DFT results

When the (11-2) surface of NaCdInBi2 in P2/m is calculated with r2SCAN+rVV10, the surface energy per unit area is 0.39 J/m^2.
We ran PET-OMat-S (machine-learned potential) on the LuFeNO (110) surface in P4/mmm, No. 123 (9.2-Å-thick slab) and found that its surface energy per unit area is 0.81 J/m^2.
When the (102) surface of ZrTe2S in P21/m is calculated with r2SCAN+D4, the surface energy per unit area is 0.22 J/m^2.
We ran r2SCAN meta-GGA on the Sc₆Ni₅Ru (100) surface in Cmmm, No. 65 (spin polarization neglected) and found that its surface energy per unit area is 1.55 J/m^2.
When the Sr₃Cu₂Ge₃ (001) surface in Cmcm, No. 63 (7.9-Å-thick slab) is calculated with r2SCAN+rVV10 (remark: doubtful: it includes the strain energy of another functional's geometry), the surface energy per unit area is 1.13 J/m^2.
When the La₂Rh₂Au (100) surface in P4/mbm, No. 127 (11.1-Å-thick slab) is calculated with HSE06 hybrid DFT (remark: doubtful: it includes the strain energy of another functional's geometry), the surface energy per unit area is 1.06 J/m^2.
We ran r2SCAN meta-GGA on the Ru₅ZnAl₇ (21̄3) surface in P1̄, No. 2 and found that its surface energy per unit area is 2.00 J/m^2.
We ran r2SCAN meta-GGA on the Pr₂InN (041) surface in Cmcm, No. 63 and found that its surface energy per unit area is 1.02 J/m^2.